DFT results

Formula	Space group	Functional	Conventional cell volume [Å³]	Number of formula units Z
MgSb2O6	P-421m	DFT (PBE)	216.2	2